[HSE06 + SOC] Sr2GeTe2S2 (P21/m): σ/τ at zero doping and T = 600 K = 0.00027 ×10¹⁸ per Ω m s, σ/τ at zero doping and T = 900 K = 0.012 ×10¹⁸ per Ω m s
[HSE06 + SOC] CuIn2AsTe2 (I-4m2): σ/τ at zero doping and T = 600 K = 0.033 ×10¹⁸ per Ω m s, σ/τ at zero doping and T = 900 K = 0.24 ×10¹⁸ per Ω m s
[HSE06 + SOC] K5Te3 (I4/m, tetragonal): relaxation-time-normalized electrical conductivity of the undoped crystal parallel to the a axis at 600 K = 0.00054 ×10¹⁸ per Ω m s, relaxation-time-normalized electrical conductivity of the undoped crystal parallel to the a axis at 900 K = 0.0064 ×10¹⁸ per Ω m s, undoped electrical conductivity over relaxation time along the c axis at 600 K = 0.13 ×10¹⁸ per Ω m s, undoped electrical conductivity over relaxation time along the c axis at 900 K = 2.0 ×10¹⁸ per Ω m s
[HSE06 + SOC] rock-salt SbSc: σ/τ at zero doping and T = 300 K = 140 ×10¹⁸ per Ω m s, σ/τ at zero doping and T = 600 K = 140 ×10¹⁸ per Ω m s, σ/τ at zero doping and T = 900 K = 140 ×10¹⁸ per Ω m s
[r2SCAN + SOC] B2C2Sc (Pbam, orthorhombic) (remark: The undoped crystal's own electrons and holes change the coefficient by 10 μV/K or more up to 10²¹ per cm³ at 300 K, up to 10²¹ at 600 K and up to 10²¹ at 900 K, and the second set's often at heavier doping and lower temperature too. Those values, of which some even have their sign reversed, hang on the overlap, and on giving electrons and holes the same relaxation time. r2SCAN can close a real gap): undoped electrical conductivity over relaxation time along the c axis at 300 K = 630 ×10¹⁸ per Ω m s, undoped electrical conductivity over relaxation time along the c axis at 600 K = 620 ×10¹⁸ per Ω m s, undoped electrical conductivity over relaxation time along the c axis at 900 K = 620 ×10¹⁸ per Ω m s
[r2SCAN + SOC] RhAs2 (P21/c) (remark: The undoped crystal's own electrons and holes change the coefficient by 10 μV/K or more up to 10¹⁹ per cm³ at 600 K and up to 10²⁰ at 900 K, and the second set's often at heavier doping and lower temperature too. Those values hang on the gap, and on giving electrons and holes the same relaxation time. r2SCAN usually makes a gap too narrow. HSE06 gives these bands a gap of 0.68 eV): electrical conductivity per relaxation time σ/τ of the undoped material in its most conductive direction at 300 K = 0.0013 ×10¹⁸ per Ω m s, electrical conductivity per relaxation time σ/τ of the undoped material in its most conductive direction at 600 K = 0.26 ×10¹⁸ per Ω m s, electrical conductivity per relaxation time σ/τ of the undoped material in its most conductive direction at 900 K = 2.1 ×10¹⁸ per Ω m s, intrinsic conductivity per relaxation time σ/τ at 300 K along the second most conductive axis = 0.00082 ×10¹⁸ per Ω m s, intrinsic conductivity per relaxation time σ/τ at 600 K along the second most conductive axis = 0.17 ×10¹⁸ per Ω m s, intrinsic conductivity per relaxation time σ/τ at 900 K along the second most conductive axis = 1.5 ×10¹⁸ per Ω m s
[r2SCAN + SOC] As4Cd2GeSi (I-4, tetragonal) (remark: The undoped crystal's own electrons and holes change the coefficient by 10 μV/K or more up to 10¹⁸ per cm³ at 900 K, and the second set's often at heavier doping and lower temperature too. Those values hang on the gap, and on giving electrons and holes the same relaxation time. r2SCAN usually makes a gap too narrow. HSE06 gives these bands a gap of 1.01 eV): relaxation-time-normalized electrical conductivity of the undoped crystal parallel to the a axis at 600 K = 0.0054 ×10¹⁸ per Ω m s, relaxation-time-normalized electrical conductivity of the undoped crystal parallel to the a axis at 900 K = 0.083 ×10¹⁸ per Ω m s, undoped electrical conductivity over relaxation time along the c axis at 600 K = 0.0065 ×10¹⁸ per Ω m s, undoped electrical conductivity over relaxation time along the c axis at 900 K = 0.093 ×10¹⁸ per Ω m s
[r2SCAN + SOC] HgZnS2 (P-4m2) (remark: The undoped crystal's own electrons and holes change the coefficient by 10 μV/K or more up to 10¹⁸ per cm³ at 900 K, and the second set's often at heavier doping and lower temperature too. Those values hang on the gap, and on giving electrons and holes the same relaxation time. r2SCAN usually makes a gap too narrow. HSE06 gives these bands a gap of 1.54 eV): σ/τ at zero doping and T = 600 K = 0.00072 ×10¹⁸ per Ω m s, σ/τ at zero doping and T = 900 K = 0.024 ×10¹⁸ per Ω m s
[r2SCAN + SOC] CuHfKS3 (Cmcm, orthorhombic) (remark: The undoped crystal's own electrons and holes change the coefficient by 10 μV/K or more up to 10¹⁸ per cm³ at 900 K, and the second set's often at heavier doping and lower temperature too. Those values hang on the gap, and on giving electrons and holes the same relaxation time. r2SCAN usually makes a gap too narrow. HSE06 gives these bands a gap of 1.64 eV): σ/τ at zero doping and T = 600 K = 0.00088 ×10¹⁸ per Ω m s, σ/τ at zero doping and T = 900 K = 0.035 ×10¹⁸ per Ω m s
[r2SCAN + SOC] BeSiAsP (I212121): relaxation-time-normalized electrical conductivity of the undoped crystal parallel to the a axis at 600 K = 8.6e-05 ×10¹⁸ per Ω m s, relaxation-time-normalized electrical conductivity of the undoped crystal parallel to the a axis at 900 K = 0.0066 ×10¹⁸ per Ω m s, intrinsic σ/τ along b at 600 K = 7.9e-05 ×10¹⁸ per Ω m s, intrinsic σ/τ along b at 900 K = 0.0062 ×10¹⁸ per Ω m s, undoped electrical conductivity over relaxation time along the c axis at 600 K = 0.00012 ×10¹⁸ per Ω m s, undoped electrical conductivity over relaxation time along the c axis at 900 K = 0.0086 ×10¹⁸ per Ω m s
[r2SCAN + SOC] CdHgTe2 (P-4m2, tetragonal) (remark: The undoped crystal's own electrons and holes change the coefficient by 10 μV/K or more up to 10¹⁸ per cm³ at 300 K, up to 10¹⁹ at 600 K and up to 10¹⁹ at 900 K, and the second set's often at heavier doping and lower temperature too. Those values, of which some even have their sign reversed, hang on the gap, and on giving electrons and holes the same relaxation time. r2SCAN usually makes a gap too narrow. HSE06 gives these bands a gap of 0.45 eV): relaxation-time-normalized electrical conductivity of the undoped crystal parallel to the a axis at 300 K = 0.16 ×10¹⁸ per Ω m s, relaxation-time-normalized electrical conductivity of the undoped crystal parallel to the a axis at 600 K = 0.67 ×10¹⁸ per Ω m s, relaxation-time-normalized electrical conductivity of the undoped crystal parallel to the a axis at 900 K = 1.4 ×10¹⁸ per Ω m s, undoped electrical conductivity over relaxation time along the c axis at 300 K = 0.15 ×10¹⁸ per Ω m s, undoped electrical conductivity over relaxation time along the c axis at 600 K = 0.65 ×10¹⁸ per Ω m s, undoped electrical conductivity over relaxation time along the c axis at 900 K = 1.4 ×10¹⁸ per Ω m s
[r2SCAN + SOC] Cu2GeSe3 (Cc, monoclinic) (remark: The undoped crystal's own electrons and holes change the coefficient by 10 μV/K or more up to 10¹⁹ per cm³ at 300 K, up to 10²⁰ at 600 K and up to 10²⁰ at 900 K, and the second set's often at heavier doping and lower temperature too. Those values, of which some even have their sign reversed, hang on the gap, and on giving electrons and holes the same relaxation time. r2SCAN usually makes a gap too narrow. HSE06 gives these bands a gap of 0.42 eV): undoped conductivity-to-relaxation-time ratio in the third most conductive principal direction at 300 K = 0.33 ×10¹⁸ per Ω m s, undoped conductivity-to-relaxation-time ratio in the third most conductive principal direction at 600 K = 1.6 ×10¹⁸ per Ω m s, undoped conductivity-to-relaxation-time ratio in the third most conductive principal direction at 900 K = 3.9 ×10¹⁸ per Ω m s
[r2SCAN + SOC] SbSiTe3 (R-3) (remark: The undoped crystal's own electrons and holes change the coefficient by 10 μV/K or more up to 10¹⁸ per cm³ at 600 K and up to 10¹⁹ at 900 K, and the second set's often at heavier doping and lower temperature too. Those values hang on the gap, and on giving electrons and holes the same relaxation time. r2SCAN usually makes a gap too narrow. HSE06 gives these bands a gap of 0.66 eV): σ/τ at zero doping and T = 300 K = 5.7e-05 ×10¹⁸ per Ω m s, σ/τ at zero doping and T = 600 K = 0.024 ×10¹⁸ per Ω m s, σ/τ at zero doping and T = 900 K = 0.24 ×10¹⁸ per Ω m s
[r2SCAN + SOC] NiP4Si3 (I-42m, tetragonal) (remark: The undoped crystal's own electrons and holes change the coefficient by 10 μV/K or more up to 10¹⁹ per cm³ at 600 K and up to 10²⁰ at 900 K, and the second set's often at heavier doping and lower temperature too. Those values hang on the gap, and on giving electrons and holes the same relaxation time. r2SCAN usually makes a gap too narrow. HSE06 gives these bands a gap of 0.90 eV): σ/τ at zero doping and T = 300 K = 0.00085 ×10¹⁸ per Ω m s, σ/τ at zero doping and T = 600 K = 0.17 ×10¹⁸ per Ω m s, σ/τ at zero doping and T = 900 K = 1.4 ×10¹⁸ per Ω m s
[r2SCAN + SOC] Ag2CaGeSe4 (I222, orthorhombic) (remark: The undoped crystal's own electrons and holes change the coefficient by 10 μV/K or more up to 10¹⁸ per cm³ at 300 K, up to 10¹⁹ at 600 K and up to 10¹⁹ at 900 K, and the second set's often at heavier doping and lower temperature too. Those values hang on the gap, and on giving electrons and holes the same relaxation time. r2SCAN usually makes a gap too narrow. HSE06 gives these bands a gap of 0.63 eV): relaxation-time-normalized electrical conductivity of the undoped crystal parallel to the a axis at 300 K = 0.034 ×10¹⁸ per Ω m s, relaxation-time-normalized electrical conductivity of the undoped crystal parallel to the a axis at 600 K = 0.63 ×10¹⁸ per Ω m s, relaxation-time-normalized electrical conductivity of the undoped crystal parallel to the a axis at 900 K = 2.1 ×10¹⁸ per Ω m s, intrinsic σ/τ along b at 300 K = 0.016 ×10¹⁸ per Ω m s, intrinsic σ/τ along b at 600 K = 0.29 ×10¹⁸ per Ω m s, intrinsic σ/τ along b at 900 K = 0.93 ×10¹⁸ per Ω m s
[HSE06 + SOC] Ag3S8Sc3Ti (R-3m, rhombohedral): relaxation-time-normalized electrical conductivity of the undoped crystal parallel to the a axis at 900 K = 0.0010 ×10¹⁸ per Ω m s, undoped electrical conductivity over relaxation time along the c axis at 900 K = 0.00075 ×10¹⁸ per Ω m s
[HSE06 + SOC] AuGe2S2 (C2/m, monoclinic): σ/τ at zero doping and T = 300 K = 130 ×10¹⁸ per Ω m s, σ/τ at zero doping and T = 600 K = 120 ×10¹⁸ per Ω m s, σ/τ at zero doping and T = 900 K = 120 ×10¹⁸ per Ω m s
[r2SCAN + SOC] AgGeO5Sb (C2/c, monoclinic) (remark: The undoped crystal's own electrons and holes change the coefficient by 10 μV/K or more up to 10¹⁸ per cm³ at 600 K and up to 10²⁰ at 900 K, and the second set's often at heavier doping and lower temperature too. Those values, of which some even have their sign reversed, hang on the gap, and on giving electrons and holes the same relaxation time. r2SCAN usually makes a gap too narrow. HSE06 gives these bands a gap of 2.05 eV; The holes are so heavy that they may hop rather than move in bands, which the calculation assumes): electrical conductivity per relaxation time σ/τ of the undoped material in its most conductive direction at 600 K = 0.0046 ×10¹⁸ per Ω m s, electrical conductivity per relaxation time σ/τ of the undoped material in its most conductive direction at 900 K = 0.12 ×10¹⁸ per Ω m s, intrinsic conductivity per relaxation time σ/τ at 600 K along the second most conductive axis = 0.0044 ×10¹⁸ per Ω m s, intrinsic conductivity per relaxation time σ/τ at 900 K along the second most conductive axis = 0.12 ×10¹⁸ per Ω m s, undoped conductivity-to-relaxation-time ratio in the third most conductive principal direction at 600 K = 0.0039 ×10¹⁸ per Ω m s, undoped conductivity-to-relaxation-time ratio in the third most conductive principal direction at 900 K = 0.10 ×10¹⁸ per Ω m s
[HSE06 + SOC] BaTiSe3 (P63/mmc): σ/τ at zero doping and T = 300 K = 3.4 ×10¹⁸ per Ω m s, σ/τ at zero doping and T = 600 K = 9.6 ×10¹⁸ per Ω m s, σ/τ at zero doping and T = 900 K = 17 ×10¹⁸ per Ω m s
[r2SCAN + SOC] AuGeLa (P6_3mc, hexagonal) (remark: The undoped crystal's own electrons and holes change the coefficient by 10 μV/K or more up to 10²⁰ per cm³ at 300 K, up to 10²⁰ at 600 K and up to 10²¹ at 900 K, and the second set's often at heavier doping and lower temperature too. Those values, of which some even have their sign reversed, hang on the overlap, and on giving electrons and holes the same relaxation time. r2SCAN can close a real gap): relaxation-time-normalized electrical conductivity of the undoped crystal parallel to the a axis at 300 K = 68 ×10¹⁸ per Ω m s, relaxation-time-normalized electrical conductivity of the undoped crystal parallel to the a axis at 600 K = 70 ×10¹⁸ per Ω m s, relaxation-time-normalized electrical conductivity of the undoped crystal parallel to the a axis at 900 K = 74 ×10¹⁸ per Ω m s, undoped electrical conductivity over relaxation time along the c axis at 300 K = 19 ×10¹⁸ per Ω m s, undoped electrical conductivity over relaxation time along the c axis at 600 K = 22 ×10¹⁸ per Ω m s, undoped electrical conductivity over relaxation time along the c axis at 900 K = 25 ×10¹⁸ per Ω m s
[HSE06 + SOC] As5La3Ti (P6_3/mcm, hexagonal): σ/τ at zero doping and T = 300 K = 230 ×10¹⁸ per Ω m s, σ/τ at zero doping and T = 600 K = 230 ×10¹⁸ per Ω m s, σ/τ at zero doping and T = 900 K = 230 ×10¹⁸ per Ω m s
[HSE06 + SOC] Ba2Ca2P2S (I4/mmm, tetragonal): relaxation-time-normalized electrical conductivity of the undoped crystal parallel to the a axis at 600 K = 0.00015 ×10¹⁸ per Ω m s, relaxation-time-normalized electrical conductivity of the undoped crystal parallel to the a axis at 900 K = 0.011 ×10¹⁸ per Ω m s, undoped electrical conductivity over relaxation time along the c axis at 600 K = 8.9e-05 ×10¹⁸ per Ω m s, undoped electrical conductivity over relaxation time along the c axis at 900 K = 0.0045 ×10¹⁸ per Ω m s
[r2SCAN + SOC] Au3AsS3 (R3c): relaxation-time-normalized electrical conductivity of the undoped crystal parallel to the a axis at 900 K = 0.00023 ×10¹⁸ per Ω m s, undoped electrical conductivity over relaxation time along the c axis at 900 K = 0.00024 ×10¹⁸ per Ω m s
[r2SCAN + SOC] Ga2PSb (I-42d, tetragonal) (remark: The undoped crystal's own electrons and holes change the coefficient by 10 μV/K or more up to 10¹⁸ per cm³ at 900 K, and the second set's often at heavier doping and lower temperature too. Those values hang on the gap, and on giving electrons and holes the same relaxation time. r2SCAN usually makes a gap too narrow. HSE06 gives these bands a gap of 1.53 eV): σ/τ at zero doping and T = 600 K = 0.00013 ×10¹⁸ per Ω m s, σ/τ at zero doping and T = 900 K = 0.011 ×10¹⁸ per Ω m s
[r2SCAN + SOC] hexagonal B2Mg (remark: The undoped crystal's own electrons and holes change the coefficient by 10 μV/K or more up to 10²¹ per cm³ at 300 K, up to 10²¹ at 600 K and up to 10²¹ at 900 K, and the second set's often at heavier doping and lower temperature too. Those values hang on the overlap, and on giving electrons and holes the same relaxation time. r2SCAN can close a real gap. HSE06 gives these bands no gap): σ/τ at zero doping and T = 300 K = 1000 ×10¹⁸ per Ω m s, σ/τ at zero doping and T = 600 K = 1000 ×10¹⁸ per Ω m s, σ/τ at zero doping and T = 900 K = 1000 ×10¹⁸ per Ω m s
[r2SCAN + SOC] FePSe (P2_1/c, monoclinic) (remark: The undoped crystal's own electrons and holes change the coefficient by 10 μV/K or more up to 10¹⁹ per cm³ at 900 K, and the second set's often at heavier doping and lower temperature too. Those values, of which some even have their sign reversed, hang on the gap, and on giving electrons and holes the same relaxation time. r2SCAN usually makes a gap too narrow): electrical conductivity per relaxation time σ/τ of the undoped material in its most conductive direction at 600 K = 0.00029 ×10¹⁸ per Ω m s, electrical conductivity per relaxation time σ/τ of the undoped material in its most conductive direction at 900 K = 0.022 ×10¹⁸ per Ω m s, intrinsic conductivity per relaxation time σ/τ at 600 K along the second most conductive axis = 0.00027 ×10¹⁸ per Ω m s, intrinsic conductivity per relaxation time σ/τ at 900 K along the second most conductive axis = 0.019 ×10¹⁸ per Ω m s, undoped conductivity-to-relaxation-time ratio in the third most conductive principal direction at 600 K = 0.00018 ×10¹⁸ per Ω m s, undoped conductivity-to-relaxation-time ratio in the third most conductive principal direction at 900 K = 0.013 ×10¹⁸ per Ω m s
[r2SCAN + SOC] BaCaSi (Pnma, orthorhombic) (remark: The undoped crystal's own electrons and holes change the coefficient by 10 μV/K or more up to 10¹⁹ per cm³ at 600 K and up to 10²⁰ at 900 K, and the second set's often at heavier doping and lower temperature too. Those values, of which some even have their sign reversed, hang on the gap, and on giving electrons and holes the same relaxation time. r2SCAN usually makes a gap too narrow. HSE06 gives these bands a gap of 0.68 eV): relaxation-time-normalized electrical conductivity of the undoped crystal parallel to the a axis at 300 K = 0.00022 ×10¹⁸ per Ω m s, relaxation-time-normalized electrical conductivity of the undoped crystal parallel to the a axis at 600 K = 0.047 ×10¹⁸ per Ω m s, relaxation-time-normalized electrical conductivity of the undoped crystal parallel to the a axis at 900 K = 0.35 ×10¹⁸ per Ω m s, intrinsic σ/τ along b at 300 K = 0.00056 ×10¹⁸ per Ω m s, intrinsic σ/τ along b at 600 K = 0.11 ×10¹⁸ per Ω m s, intrinsic σ/τ along b at 900 K = 0.84 ×10¹⁸ per Ω m s
[r2SCAN + SOC] Ni9Ti2Zr (R-3m, rhombohedral) (remark: The undoped crystal's own electrons and holes change the coefficient by 10 μV/K or more up to 10²¹ per cm³ at 300 K, up to 10²¹ at 600 K and up to 10²¹ at 900 K, and the second set's often at heavier doping and lower temperature too. Those values, of which some even have their sign reversed, hang on the overlap, and on giving electrons and holes the same relaxation time. HSE06 gives these bands no gap): σ/τ at zero doping and T = 300 K = 80 ×10¹⁸ per Ω m s, σ/τ at zero doping and T = 600 K = 82 ×10¹⁸ per Ω m s, σ/τ at zero doping and T = 900 K = 87 ×10¹⁸ per Ω m s
[HSE06 + SOC] GaAlSb2 (R3m): σ/τ at zero doping and T = 600 K = 0.0010 ×10¹⁸ per Ω m s, σ/τ at zero doping and T = 900 K = 0.028 ×10¹⁸ per Ω m s
[HSE06 + SOC] InTeSe3 (P21/m): σ/τ at zero doping and T = 300 K = 34 ×10¹⁸ per Ω m s, σ/τ at zero doping and T = 600 K = 34 ×10¹⁸ per Ω m s, σ/τ at zero doping and T = 900 K = 35 ×10¹⁸ per Ω m s
[r2SCAN + SOC] AlPSiSr2 (P2_1/m, monoclinic) (remark: The undoped crystal's own electrons and holes change the coefficient by 10 μV/K or more up to 10¹⁸ per cm³ at 600 K and up to 10¹⁹ at 900 K, and the second set's often at heavier doping and lower temperature too. Those values hang on the gap, and on giving electrons and holes the same relaxation time. r2SCAN usually makes a gap too narrow. HSE06 gives these bands a gap of 0.73 eV): σ/τ at zero doping and T = 300 K = 0.00066 ×10¹⁸ per Ω m s, σ/τ at zero doping and T = 600 K = 0.13 ×10¹⁸ per Ω m s, σ/τ at zero doping and T = 900 K = 0.91 ×10¹⁸ per Ω m s
[r2SCAN + SOC] Ag3AsS4 (Pmn2_1, orthorhombic) (remark: The undoped crystal's own electrons and holes change the coefficient by 10 μV/K or more up to 10¹⁹ per cm³ at 900 K, and the second set's often at heavier doping and lower temperature too. Those values hang on the gap, and on giving electrons and holes the same relaxation time. r2SCAN usually makes a gap too narrow. HSE06 gives these bands a gap of 1.56 eV): relaxation-time-normalized electrical conductivity of the undoped crystal parallel to the a axis at 600 K = 0.0021 ×10¹⁸ per Ω m s, relaxation-time-normalized electrical conductivity of the undoped crystal parallel to the a axis at 900 K = 0.057 ×10¹⁸ per Ω m s, intrinsic σ/τ along b at 600 K = 0.0018 ×10¹⁸ per Ω m s, intrinsic σ/τ along b at 900 K = 0.047 ×10¹⁸ per Ω m s, undoped electrical conductivity over relaxation time along the c axis at 600 K = 0.0014 ×10¹⁸ per Ω m s, undoped electrical conductivity over relaxation time along the c axis at 900 K = 0.038 ×10¹⁸ per Ω m s